DFT-HSE06 gives Cs4IrO6 (No. 167) a calculated band gap of 1.13 eV.
DFT-r2SCAN predicts that Cr4V16AsTe15 (No. 6) has a calculated band gap of 0.00 eV.
HSE06+D3 gives perovskite sodium magnesium hydride a calculated band gap of 5.19 eV.
DFT-HSE06 gives mercury(II) molybdate (HgMoO4) (No. 88) a calculated band gap of 3.13 eV.
HISS predicts that LaScNi2Sn2 (No. 164) (+2.25% shear, axes [11-20] and [0001]) has a calculated band gap of 0.00 eV.
rVV10 predicts that a sheet of molybdenum ditelluride (MoTe2) (No. 187) (1-layer-thick film) has a calculated band gap of 1.03 eV. In experiments on MoTe2 (phase not stated), the optical gap is 1.1 eV (monolayer, A-exciton energy).
GW (G0W0@r2SCAN) gives ReSi18(NH)9(NH2)N20 (No. 1) a calculated band gap of 3.54 eV.
mTASK predicts that C6N6O3 (No. 176) (under 2 GPa) has a calculated band gap of 3.10 eV.
HSE12+SOC gives BaIrNiAu (No. 160) (in the unit cell of BaIrNiCu) a calculated band gap of 0.00 eV.
DFT-r2SCAN gives Au3Ag2 (No. 71) a calculated band gap of 0.00 eV.
DFT-r2SCAN gives Zr2As (No. 129) a calculated band gap of 0.00 eV.
DFT-HSE06 predicts that Na3B5O8S (P21/c) has a calculated band gap of 5.21 eV.